Simulation summary

DFT-r2SCAN gives Al<sub>5</sub>Ge in Cmmm a ρλ figure of merit along the worst transport axis of 6.87 ×10⁻¹⁶ Ω m².